Calculated properties

## hexagonal CuZn2O3 (space group P63mc)
DFT-PBEsol results
cell volume (Z = 2): 140.5 Å³

## orthorhombic CrMoNi6 (space group Pmm2)
DFT-PBE results
cell volume: 92.16 Å³
number of formula units Z: 1
volume per atom: 11.52 Å³

## bcc vanadium
DFT-PBEsol results
cell volume: 25.92 Å³
number of atoms in the cell: 2
volume per atom: 12.96 Å³

## rhombohedral PdNiF6 (space group R-3)
PBE0 results
cell volume (hexagonal axes): 292.6 Å³
number of atoms in the cell: 24

## Sr2UCoO6 (space group Fm-3m)
DFT-PBEsol results
cell volume (40 atoms): 537.4 Å³
volume per atom: 13.43 Å³

## rhombohedral Li2Nb4O11 (space group R3c)
DFT-r2SCAN results
cell volume (hexagonal axes, Z = 6): 1232 Å³

## trigonal Ag6Mo2O7ClF3 (space group P3m1)
DFT-r2SCAN results
cell volume (19 atoms): 283.5 Å³

## tetragonal LaLi5F8 (space group I-4m2)
r²SCANh+SOC results
cell volume (Z = 2): 306.2 Å³

## YRh2Al2 (space group P4/nmm)
DFT-r2SCAN results
cell volume (10 atoms): 176.9 Å³
volume per atom: 17.69 Å³

## hexagonal Ag2Cu3Al3 (space group P-6m2)
DFT-PBE results
cell volume (Z = 1): 126.3 Å³

## cubic VRuCoGa (space group F-43m)
DFT-PBEsol results
cell volume (16 atoms): 197.9 Å³

## trigonal GeSiO4 (space group P-3m1)
rigid-ion Morse (force field) results
cell volume: 226.8 Å³
number of atoms in the cell: 12

## cubic palladium monosilicide (space group Pm-3m)
DFT (LDA) results
cell volume (Z = 1): 27.24 Å³

## monoclinic GeHSeF (space group P21)
DFT-r2SCAN results
cell volume (8 atoms): 149.9 Å³
volume per atom: 18.74 Å³

## Mg4Cu2SnGe (space group P-6m2)
PET-MAD-S 1.6 (machine-learned potential) results
cell volume: 149.1 Å³
number of formula units Z: 1

## TiRhCu4 (space group F-43m)
DFT-HSE06 results
cell volume (Z = 4): 304.5 Å³